Computed values

Within PBEsol, tetragonal PbTiO3 in P4mm (remark: doubtful: it relaxed to a cell whose proportions differ from the given one's by over 8%) is found to have a unit cell volume of 63.55 Å³ and a number of formula units Z of 1.